Simulation summary

At the DFT (r2SCAN) level, Ni$_{4}$ZrP$_{2}$ in P4$_{2}$/mnm shows a cell volume V (Z = 2) of 168.6 Å³.
At the DFT (r2SCAN) level, Ni$_{9}$Mg$_{2}$La in R-3m shows a cell volume V (hexagonal axes, Z = 3) of 482.0 Å³.
At the r2SCAN+rVV10 level, La$_{2}$CaSe$_{3}$ in Immm shows a cell volume of 328.1 Å³, a number of formula units Z of 2 and a volume per atom of 27.34 Å³.
According to DFT-PBEsol, GaPtDy in Pnma has a unit cell volume (Z = 4) of 227.7 Å³ and a volume per atom of 18.98 Å³.
According to DFT (r2SCAN), AuHfN in Pmmn has a conventional cell volume of 95.75 Å³, a number of formula units Z of 2 and a volume per atom of 15.96 Å³.
At the hybrid DFT (HSE06) level, Pt$_{6}$MnMg$_{5}$ in Immm (remark: not the ground state) shows a cell volume of 370.7 Å³ and a number of formula units Z of 2.
At the DFT (r2SCAN) level, Cr4S5 in Cmc21 shows a conventional cell volume of 603.4 Å³, a number of atoms in the cell of 36 and a volume per atom of 16.76 Å³.
At the DFT (r2SCAN) level, SmMgSn in I4/mmm shows a unit cell volume of 318.8 Å³ and a number of formula units Z of 4.
According to DFT-PBE, MnRb$_{2}$I$_{6}$ in Fm-3m has a unit cell volume of 1516 Å³, a number of atoms in the cell of 36 and a volume per atom of 42.10 Å³.
At the DFT (r2SCAN) level, NiCaN in P4$_{2}$/mmc shows a volume of the conventional unit cell (Z = 2) of 87.54 Å³.
At the r2SCAN+rVV10 level, HfSc$_{2}$MgTe$_{6}$ in I4$_{1}$/amd shows a volume of the unit cell of 2544 Å³ and a number of atoms in the cell of 80.
According to DFT-PBEsol, AgMo in Cmmm has a cell volume V (Z = 2) of 62.76 Å³.
According to PET-OMat-S (machine-learned potential), NbTi$_{3}$B$_{4}$ in R-3m has a unit cell volume (hexagonal axes, 24 atoms) of 284.0 Å³ and a volume per atom of 11.83 Å³.
According to r2SCAN+rVV10, MnF$_{3}$ in C2/c has a volume of the conventional unit cell (Z = 4) of 193.4 Å³.
At the DFT (LDA) level, SrBaSi in Pnma shows a volume of the conventional unit cell of 400.8 Å³, a number of atoms in the cell of 12 and a volume per atom of 33.40 Å³.
According to r2SCANh, Zr$_{5}$HfN$_{5}$ in C2/m has a conventional cell volume (Z = 2) of 286.2 Å³.
At the DFT (r2SCAN) level, Al$_{2}$Co$_{5}$Ca$_{3}$Si$_{5}$ in Imm2 shows a cell volume of 468.6 Å³ and a number of formula units Z of 2.
According to DFT (r2SCAN), AlZnLa in Imm2 has a unit-cell volume (12 atoms) of 276.1 Å³.
According to DFT (LDA), Ga$_{4}$Pt$_{3}$Ca in P4/mmm has a unit cell volume of 142.4 Å³ and a number of formula units Z of 1.
At the DFT-PBEsol level, S in P3221 shows a unit cell volume of 74.77 Å³ and a number of atoms in the cell of 3.
According to HSE06+D3, C$_{4}$H$_{6}$O$_{2}$Se$_{2}$ in P-1 has a conventional cell volume (28 atoms) of 331.1 Å³.
According to PET-OMat-S (machine-learned potential), Ga$_{2}$MgS$_{4}$ in Cccm has a conventional cell volume of 579.9 Å³ and a number of formula units Z of 4.
According to SevenNet-0 (machine-learned potential), SbFeO2F2 in C2/c has a conventional cell volume (Z = 4) of 331.7 Å³.
At the hybrid DFT (HSE06) level, ordered Mg$_{0.25}$Cd$_{0.5}$Zn$_{0.25}$S in R3m shows a unit cell volume (hexagonal axes) of 560.9 Å³ and a number of atoms in the cell of 24.